Calculated properties

According to an estimate of Ce³⁺'s light (r2SCAN+U ΔSCF and a learned potential's force constants), La2MgAl2O7 [P-421m, No. 113] has an estimated Ce³⁺ Stokes shift of 0.32 eV and an estimated bandwidth of each component of the Ce³⁺ emission doublet at 300 K of 234 meV.